DFT results

Ti5B6H6 (space group P-6m2) by DFT (PBE) → magnetic moment 0.00 μ_B/atom
C (space group R-3m), -1% biaxial strain parallel to (0001) by rev-vdW-DF2 → theoretical band-gap energy 0.00 eV [experiment: unstrained C (diamond, Fd-3m): band gap = 5.5 eV (bulk)]
zinc-blende BP (space group F-43m) by PET-OMAD-S (machine-learned potential) → bulk modulus B 159 GPa [experiment: bulk modulus = 173 GPa]
MgCuO2 (space group P-4m2) by MACE-MPA-0 (machine-learned potential) (remark: without LO-TO splitting) → highest optical phonon frequency at Γ 529 cm⁻¹
La2C (space group R-3m) by r2SCAN meta-GGA → cell volume per atom 28.2 Å^3/atom
KBS2O8 (space group P1) by r2SCAN meta-GGA → heat of formation -1.75 eV/atom
BeZnS2 (space group P-4m2) by DFT (PBE) → bulk modulus B 81 GPa
TiTaSi2 (space group P-6m2), (11-20) surface, 5.8 Å film by PET-OMAD-S (machine-learned potential) → surface energy per unit area 1.95 J m⁻²
Cs2TcBr6 (space group Fm-3m) by r2SCAN+rVV10 → mass per unit volume 4.67 g cm⁻³, formation energy with respect to competing phases -138 meV/atom, E_coh per atom 3.27 eV/atom
InGa4AlN6 (space group P3m1) by PET-MAD-S 1.6 (machine-learned potential) → bulk modulus B 182 GPa
monoclinic Er4Al2O9 by r2SCAN meta-GGA → mass per unit volume 7.30 g cm⁻³, formation energy with respect to competing phases 33 meV/atom
ScMgIn (space group P-62m) by r2SCAN meta-GGA → r2SCAN electron-phonon resistivity at 300 K in the lowest-resistivity direction 23.52 μΩ·cm, ratio of the largest to the smallest principal resistivity calculated with r2SCAN 2.27, phonon-limited resistivity at 77 K from the Ziman formula (r2SCAN) 6.47 μΩ·cm, r2SCAN relative temperature coefficient of the electron-phonon resistivity, d(ln ρ)/dT, at 300 K 0.357 % per K, Drude relaxation time at 300 K (r2SCAN) 41.9 fs, intraband plasma energy at the r2SCAN level 1.77 eV
PSF3 (space group P21/c) by r2SCAN+D4 → lattice energy (E_latt) 34.9 kJ mol⁻¹
RuOF3 (space group Cc) by r2SCAN meta-GGA → mass per unit volume 4.72 g cm⁻³, formation energy with respect to competing phases -25 meV/atom, E_coh per atom 4.06 eV/atom
MgAl4B (space group P6/mmm) by r2SCAN meta-GGA → magnetic moment 0.00 μ_B/atom
RbCrCl3 (space group Cc) by r2SCAN+U → maximum altermagnetic splitting ΔE_max 0.18 eV, average altermagnetic spin splitting 0.063 eV, stabilization energy of the best altermagnetic state over the best non-altermagnetic state 13.9 meV per magnetic atom
SrFeO4 (space group I41/amd) by r2SCANh → heat of formation -1.72 eV/atom
Ti3Al (space group P63/mmc) by DFT (PBEsol) (remark: doubtful: the k-mesh, or the interpolation on it, may be too coarse) → mean linear thermal expansivity at 300 K 7.983 10⁻⁶/K, linear thermal expansivity normal to the c-axis at 300 K 7.929 10⁻⁶/K, linear thermal expansivity along c at 300 K 8.092 10⁻⁶/K, Grüneisen γ(300 K) 1.256 [experiment: linear thermal expansion coefficient = 12 10⁻⁶/K (D0_19), linear thermal expansion coefficient = 12 10⁻⁶/K (296 to 1273 K)]
paraelectric LiNbO3 (space group R-3c), +2% uniaxial strain along [1-100] by HSE06@PBE → theoretical band-gap energy 4.49 eV [experiment: unstrained LiNbO3 (R3c): band gap = 4.19 eV (ultraviolet reflectivity)]
CsHPO3 (space group P-1) by r2SCAN+rVV10 → mass per unit volume 3.27 g cm⁻³, formation energy with respect to competing phases 53 meV/atom, E_coh per atom 4.56 eV/atom
Ba4ThSb2Se3 (space group R3m) by r2SCAN+rVV10 → cell volume per atom 36.9 Å^3/atom
900 °C-grown Si with 10^19.85/cm³ Ga doping by r2SCAN (remark: in holes, at the solubility limit) → log10 of the doping limit in cm⁻³ 20.09
LuMgAl (space group P-62m), spin-restricted by r2SCAN meta-GGA → heat of formation -0.29 eV/atom
RbCl5 (space group P63/mmc) by HSE06 hybrid DFT → theoretical minimum vertical gap between the valence and conduction bands 2.77 eV
Hg3Ge3Si5O17 (space group P1) by HISS → theoretical HISS band gap 3.39 eV, theoretical E_g^dir − E_g (HISS) 0.07 eV
cubic ZnIn2S4 (space group Fd-3m) by PBEsol, harmonic → minimum PBEsol ω_opt at Γ (< 0 if imaginary) 47 cm⁻¹, PBEsol wavenumber of the highest mode at q = 0 with no LO-TO correction 349 cm⁻¹, min ω_ph(q) over cell-doubling q (PBEsol, < 0 if imaginary) 45 cm⁻¹, largest imaginary phonon frequency from PBEsol (shown as negative, 0 if none) 0 cm⁻¹, upper edge of the PBEsol phonon spectrum 349 cm⁻¹, mean vibrational frequency calculated with the PBEsol functional 192 cm⁻¹
BaIr2BP (space group P4/mmm) by r2SCAN meta-GGA → magnetic moment 0.00 μ_B/atom
Ge2W5As2Te10 (space group P3m1) by HSE06 hybrid DFT → theoretical band-gap energy 1.12 eV
monoclinic ZnMoO4 by r2SCAN+D4 → theoretical band-gap energy 2.52 eV [experiment: band gap = 3.22 eV (wolframite)]
ScInN2 (space group R-3m), (11-20) surface, 9.9 Å film by DFT (PBEsol) (remark: doubtful: it includes the strain energy of another functional's geometry) → surface energy per unit area 2.13 J m⁻²
alpha-MgH2 (space group P42/mnm) by DFT (PBE) → mass per unit volume 1.42 g cm⁻³, formation energy with respect to competing phases -182 meV/atom, E_coh per atom 2.19 eV/atom [experiment: density = 1.44 g/cm³, cohesive energy = 658.3 kJ/mol (298 K)]
TiTaAl2 (space group Pmmm) by DFT (PBEsol) → D(E) averaged from about 0.2 eV below to about 0.2 eV above E_F 0.631 states/eV per atom, average band velocity magnitude at E_F 4.217 10⁵ m/s, isotropic shear modulus μ (Hill approximation) 71.28 GPa, Hill Young's modulus E_H 183.4 GPa, orientationally averaged unscreened plasma frequency 5.115 eV, direction-averaged ρλ 10.01 10⁻¹⁶ Ω m²